Calculated properties

| Crystal | Space group | Functional | Conventional cell volume (8 atoms) [Å³] | Volume per atom [Å³] |
|---|---|---|---|---|
| rock-salt GaTe | Fm-3m | PET-MAD-S 1.6 (machine-learned potential) | 201.5 | 25.19 |